Simulation summary

| crystal | symmetry | system | method | remark | result | lab value |
|---|---|---|---|---|---|---|
| La2Ir2Cu | Immm | - | r2SCAN meta-GGA | - | energy above the convex hull 32 meV atom⁻¹; cohesive energy (E_coh) 5.82 eV atom⁻¹; DOS at EF 0.56 per eV per atom; γ_bare 6.65 mJ/(mol K²); crystal density 11.27 g/cm3; formation enthalpy with spin-orbit coupling -0.601 eV atom⁻¹ | - |
| BaTiRhP2 | I-4m2 | - | r2SCAN meta-GGA | - | energy above the convex hull 20 meV atom⁻¹; cohesive energy (E_coh) 5.02 eV atom⁻¹; DOS at EF 0.40 per eV per atom; γ_bare 4.65 mJ/(mol K²); crystal density 5.58 g/cm3 | - |
| glassy Se-As-Sb-Te (21 at.% As, 16 at.% Sb and 13 at.% Te, balance Se) | - | - | r2SCAN+rVV10 | a learned potential made the glass | vibrational entropy at room temperature 5.35 k_B per atom; energy of zero-point motion 23.0 meV atom⁻¹ | - |
| glassy Si0.419C0.581:H (26 at.% H, 1.889 g/cm3) | - | - | r2SCAN+rVV10 | a learned potential made the glass | vibrational entropy at room temperature 1.046 k_B per atom; energy of zero-point motion 152 meV atom⁻¹ | - |
| PbGaTeO6 | P-31c | - | r2SCAN meta-GGA | - | energy above the convex hull 33 meV atom⁻¹; cohesive energy (E_coh) 4.14 eV atom⁻¹; DOS at EF 0.24 per eV per atom; γ_bare 5.04 mJ/(mol K²); crystal density 7.24 g/cm3; formation enthalpy with spin-orbit coupling -1.324 eV atom⁻¹ | - |
| V3Ru4Ge | R-3m | - | r2SCAN meta-GGA | - | energy above the convex hull 2 meV atom⁻¹; cohesive energy (E_coh) 5.76 eV atom⁻¹; DOS at EF 0.74 per eV per atom; γ_bare 14.00 mJ/(mol K²); crystal density 9.79 g/cm3 | - |
| LaPdAl | Pnma | using the GdPdAl cell parameters | PBEsol+DMFT | - | electronic specific heat coefficient 2.802 mJ/(mol K²) | - |
| AgAu4 | C2/m | - | r2SCAN meta-GGA | - | energy above the convex hull 9 meV atom⁻¹; cohesive energy (E_coh) 3.35 eV atom⁻¹; DOS at EF 0.25 per eV per atom; γ_bare 2.95 mJ/(mol K²); crystal density 17.02 g/cm3; formation enthalpy with spin-orbit coupling -0.038 eV atom⁻¹ | - |
| nickelskutterudite (NiAs3) | - | - | r2SCAN meta-GGA | - | energy above the convex hull 18 meV atom⁻¹; cohesive energy (E_coh) 3.51 eV atom⁻¹; DOS at EF 0.59 per eV per atom; γ_bare 5.60 mJ/(mol K²); crystal density 6.50 g/cm3 | density = 6.43 g/cm³ (skutterudite) |
| Au8Ge | I4/mmm | - | r2SCAN meta-GGA | - | energy above the convex hull 76 meV atom⁻¹; cohesive energy (E_coh) 3.40 eV atom⁻¹; DOS at EF 0.34 per eV per atom; γ_bare 7.29 mJ/(mol K²); crystal density 17.26 g/cm3; formation enthalpy with spin-orbit coupling 0.078 eV atom⁻¹ | - |
| Pd5AuIn2 | Pbam | - | r2SCAN meta-GGA | - | energy above the convex hull 6 meV atom⁻¹; cohesive energy (E_coh) 4.07 eV atom⁻¹; DOS at EF 0.34 per eV per atom; γ_bare 6.32 mJ/(mol K²); crystal density 12.18 g/cm3; formation enthalpy with spin-orbit coupling -0.484 eV atom⁻¹ | - |
| ordered TiGe0.5Si0.5 | P21/m | - | r2SCAN meta-GGA | - | constant-pressure heat capacity at room temperature 44.8 J/(mol K); mass-specific heat capacity at room temperature 0.457 J/(g K); electronic contribution to the heat capacity 0.4 J/(mol K) | - |
| Au3InBi | P21/m | - | r2SCAN meta-GGA | - | energy above the convex hull 68 meV atom⁻¹; cohesive energy (E_coh) 3.05 eV atom⁻¹; DOS at EF 0.38 per eV per atom; γ_bare 4.45 mJ/(mol K²); crystal density 13.73 g/cm3; formation enthalpy with spin-orbit coupling -0.030 eV atom⁻¹ | - |
| Sc3Y2N5 | Immm | - | GGA-PBEsol | - | lowest zone-center optical phonon frequency (negative if imaginary) 141.5 cm^-1; average linear thermal expansion coefficient at room temperature 8.916 ppm/K; average Grüneisen parameter at room temperature 1.938; isobaric heat capacity at room temperature 201.8 J/(mol K); entropy at 298.15 K 183.4 J/(mol K) | - |
| In5Ga2Sn4 | P2/m | - | r2SCAN meta-GGA | - | energy above the convex hull 133 meV atom⁻¹; cohesive energy (E_coh) 2.66 eV atom⁻¹; DOS at EF 0.44 per eV per atom; γ_bare 11.4 mJ/(mol K²); crystal density 7.03 g/cm3; formation enthalpy with spin-orbit coupling 0.134 eV atom⁻¹ | - |
| ScGa(BO3)2 | R-3 | - | r2SCAN meta-GGA | - | constant-volume heat capacity at 50 K 10 J/(mol K); constant-volume heat capacity at 100 K 47 J/(mol K); constant-volume heat capacity at 200 K 113 J/(mol K); constant-volume heat capacity at 298 K 153 J/(mol K); constant-volume heat capacity at 600 K 210 J/(mol K); constant-volume heat capacity at 1000 K 233 J/(mol K) | - |
| carbon dioxide (CO2) | P42/mnm | - | r2SCAN+rVV10 | - | S_vib at 50 K 11.7 J/(mol K); S_vib at 100 K 30.9 J/(mol K); S_vib at 200 K 57.6 J/(mol K); S_vib at 298 K 75.9 J/(mol K); S_vib at 600 K 114.0 J/(mol K); S_vib at 1000 K 146.1 J/(mol K) | - |
| LuMnRh2 | Fm-3m | - | r2SCAN meta-GGA | - | energy above the convex hull 0.0 meV atom⁻¹; cohesive energy (E_coh) 5.34 eV atom⁻¹; DOS at EF 0.50 per eV per atom; γ_bare 4.76 mJ/(mol K²); crystal density 11.13 g/cm3 | - |
| Cu2TaF8 | P-3m1 | - | r2SCAN meta-GGA | - | energy above the convex hull 131 meV atom⁻¹; cohesive energy (E_coh) 4.60 eV atom⁻¹; DOS at EF 0.15 per eV per atom; γ_bare 3.8 mJ/(mol K²); crystal density 5.28 g/cm3; formation enthalpy with spin-orbit coupling -2.523 eV atom⁻¹ | - |
| glassy HfLaON (22.9 at.% Hf, 17.2 at.% La, 36.5 at.% O and 23.4 at.% N) | - | - | r2SCAN+rVV10 | a learned potential made the glass | vibrational entropy at room temperature 2.85 k_B per atom; energy of zero-point motion 59.0 meV atom⁻¹ | - |
| Mg3Ag7Ga2 | I4/mmm | - | r2SCAN meta-GGA | - | energy above the convex hull 14 meV atom⁻¹; cohesive energy (E_coh) 2.69 eV atom⁻¹; DOS at EF 0.27 per eV per atom; γ_bare 7.7 mJ/(mol K²); crystal density 7.75 g/cm3 | - |
| ZrTi2Ni4As4 | Pm | - | r2SCAN meta-GGA | - | energy above the convex hull 25 meV atom⁻¹; cohesive energy (E_coh) 4.89 eV atom⁻¹; DOS at EF 0.20 per eV per atom; γ_bare 5.2 mJ/(mol K²); crystal density 7.26 g/cm3 | - |
| LaYAg3 | Cmcm | - | r2SCAN meta-GGA | - | energy above the convex hull 27 meV atom⁻¹; cohesive energy (E_coh) 3.61 eV atom⁻¹; DOS at EF 0.90 per eV per atom; γ_bare 10.60 mJ/(mol K²); crystal density 7.39 g/cm3 | - |
| Ta5Ni4P4 | I4/m | - | r2SCAN meta-GGA | - | mass-specific heat capacity at room temperature 0.234 J/(g K); electronic contribution to the heat capacity 4 J/(mol K) | - |